DFT results

compound  symmetry  theory  result
Sn3ZrS8  R-3m, #166  r²SCAN  unit cell volume (hexagonal axes, Z = 3) 857.9 Å³
Ta3Sr4NaO12  Im-3m, #229  HSE06  conventional cell volume 536.2 Å³; number of atoms in the cell 40
BeNH  P4/nmm, #129  r²SCAN+rVV10  unit cell volume 42.54 Å³; number of atoms in the cell 6; volume per atom 7.090 Å³
Y6OsO12  R-3  MACE-MPA-0 (machine-learned potential)  unit cell volume (hexagonal axes) 791.1 Å³; number of atoms in the cell 57
MnI2O6  P21, #4  r²SCAN  volume of the conventional unit cell 277.7 Å³; number of atoms in the cell 18
SnSi3Ge4  R3m, #160  r²SCAN+rVV10  conventional cell volume (hexagonal axes) 551.4 Å³; number of formula units Z 3
Pb6C5Ge  P31m, #157  MACE-MPA-0 (machine-learned potential)  conventional cell volume (Z = 1) 249.3 Å³
Ca2FeRuSi2  P-4m2  r²SCAN+rVV10  volume of the conventional unit cell (6 atoms) 114.7 Å³
V8O7F2  P-3m1  r²SCAN+rVV10  unit cell volume (17 atoms) 170.5 Å³
UCdPb2S6  R3, #146  r²SCAN+rVV10  unit cell volume (hexagonal axes, Z = 3) 759.9 Å³
Sn2Al3AgY3  P-62m, #189  r²SCAN  cell volume V 202.7 Å³; number of formula units Z 1; volume per atom 22.52 Å³
NiAsO3  P21/c, #14  r²SCAN+U  cell volume 480.0 Å³; number of formula units Z 8
Pt9B  P-31m, #162  PBE  unit cell volume (10 atoms) 149.8 Å³
Ga2Sr2O5  Ima2, #46  HSE06  cell volume V 477.0 Å³; number of formula units Z 4
AlScO3  C2/c, #15  MACE-MPA-0 (machine-learned potential)  unit cell volume (20 atoms) 193.0 Å³
AuPd3N  Pm-3m, #221  r²SCAN  unit-cell volume (Z = 1) 70.40 Å³
Pd2Si  Fm-3m, #225  AM05  unit-cell volume 180.7 Å³; number of formula units Z 4
Cu2AgAsTe4  I-42m, #121  r²SCANh  conventional cell volume 446.4 Å³; number of formula units Z 2
Ga4N2PAs  I-4  PET-OMat-S (machine-learned potential)  unit cell volume 260.1 Å³; number of atoms in the cell 16
KBrF5  C2/c, #15  r²SCAN  unit-cell volume 443.0 Å³; number of formula units Z 4
Zr2Zn3Ge  Pmm2  HSE12s  unit cell volume (Z = 1) 103.3 Å³
Cs2Na10Pt13Cu10  C2/m  r²SCAN  unit cell volume (70 atoms) 1330 Å³
fcc Ir  Fm-3m  PBE  unit cell volume (4 atoms) 57.68 Å³; volume per atom 14.42 Å³
SrBaGe  F-43m, #216  MS-PBEl  cell volume 502.8 Å³; number of atoms in the cell 12; volume per atom 41.90 Å³
Sc6S7  P-3  r²SCAN+rVV10  unit cell volume (78 atoms) 1475 Å³; volume per atom 18.91 Å³
AlCoNbLi  P42/mmc, #131  PBEsol  volume of the conventional unit cell (8 atoms) 104.6 Å³; volume per atom 13.08 Å³
Ag3PS4  Pmn21  r²SCANh  unit cell volume (16 atoms) 344.5 Å³
Ga2ScLuO6  P-3m1, #164  PBEsol  unit cell volume 113.5 Å³; number of atoms in the cell 10
Co6Pd3PtNi6  Fmm2  r²SCAN  conventional cell volume 764.4 Å³; number of formula units Z 4
CO2  P42/mnm, #136  vdW-DF  cell volume V 88.38 Å³; number of atoms in the cell 6
GaInS3  C2/m, #12  r²SCAN  unit-cell volume (Z = 4) 429.6 Å³
LaB3C3  Pm-3n, #223  PBE  cell volume 118.2 Å³; number of formula units Z 2